Calculated properties

Q: What does HSE give for CrB-type SiZr (uniaxially strained by +1.2% along [010])?
A: The computed energy gap is 0.00 eV.
Measurements on unstrained SiZr (phase not stated) find a band gap of 0 eV (metallic, no gap).

Q: What does MS-B86bl give for In₄SSe₃ (Pm, monoclinic)?
A: The computed energy gap is 0.76 eV.

Task: estimate the PBE+D3 result for F₅Nb (C2/m, monoclinic).
Answer: computed energy gap 4.92 eV

Q: What does r2SCANh give for wurtzite SeZn (P6₃mc, hexagonal)?
A: The computed energy gap is 2.52 eV.
In the lab, SeZn (P63mc) shows a band gap of 2.8 eV (wurtzite, 0 K, direct).

Q: What does rev-vdW-DF2 give for S₁₀V₄Zr (P3̄m1, trigonal) (keeping the Hf₄ZrS₁₀ lattice)?
A: The computed energy gap is 0.00 eV.

Task: estimate the HSE result for Ca2In2SeS4 (P-3m1).
Answer: computed energy gap 1.09 eV

Task: estimate the HSE result for CaO₅PdV (P1̄, triclinic).
Answer: computed energy gap 1.08 eV

Task: estimate the AM05 result for BaMoO₈V₂ (P3̄m1, trigonal).
Answer: computed energy gap 0.00 eV

Q: What does HSE give for BaCuS₂ScTe (Cmcm, orthorhombic)?
A: The computed energy gap is 0.96 eV.

Q: What does HSE give for PSe₄Y (P1̄, triclinic)?
A: The computed energy gap is 1.99 eV.

Q: What does HISS give for As₃Ga₅PSb (R3m, rhombohedral) (uniaxially strained by +0.75% along [112̄0])?
A: The computed energy gap is 0.89 eV.

Q: What does B3PW91 give for C₁₈H₁₀S₄ (P1̄, triclinic)?
A: The computed energy gap is 1.92 eV.

Q: What does HSE give for Cl₆K₂MnPb (C2/m, monoclinic)?
A: The computed energy gap is 4.44 eV.

Q: What does HSE06+D3 give for C₆H₁₀Br₂N₂Pt (P2₁/c, monoclinic)?
A: The computed energy gap is 3.99 eV.

Task: estimate the HISS+SOC result for the AlGa₃InSb₅(010) surface (Cm, monoclinic) (t_film = 8.8 Å).
Answer: computed energy gap 1.30 eV

Task: estimate the RS-DDH result for AgCuGa₂O₄ (P6̄m2, hexagonal) (at a pressure of 4.5 GPa).
Answer: computed energy gap 2.05 eV

Q: What does r²SCAN give for Ga₆Ge₅La₃Si (R3, rhombohedral)?
A: The computed energy gap is 0.00 eV.

Task: estimate the HSE result for Cl₆KSnTm (P312, trigonal) (remark: 4f levels left out).
Answer: computed energy gap 4.72 eV

Q: What does HSE give for LiSr2NSe (P4/mmm)?
A: The computed energy gap is 1.11 eV.

Q: What does HSE give for Bi₈F₆Ti (P1, triclinic)?
A: The computed energy gap is 0.88 eV.

Q: What does PBEsol+SOC give for Pb4SnTe5 (R-3m)?
A: The computed energy gap is 0.00 eV.
Experiment gives Pb0.8Sn0.2Te (alloy, Fm-3m) a band gap of 0.21 eV (300 K, p-type, electrolyte contact, near-surface region, capacitance-voltage extrapolation).

Q: What does revTPSS give for high-pressure clinoenstatite (MgO₃Si) (+1% (100) biaxial strain)?
A: The computed energy gap is 4.78 eV.
In the lab, unstrained MgO3Si (enstatite, Pbca) shows a band gap of 8.8 eV (300 K, normal-incidence specular reflectance).

Q: What does HSE give for F₄NO₃RbTe (P1̄, triclinic)?
A: The computed energy gap is 5.42 eV.

Task: estimate the HSE result for C32H26N2O12 (P-1).
Answer: computed energy gap 1.64 eV